Computed values

| Formula | Space group | Theory | Result |
|---|---|---|---|
| cubic AsNa₃S₄ | I4̄3m, cubic | DFT-PBEsol | volume of the conventional unit cell (Z = 2) 341.0 Å³ |
| trigonal F₂O₆P₂Ti | P3̄m1, trigonal | r2SCAN+D4 | volume of the conventional unit cell 139.7 Å³; number of formula units Z 1 |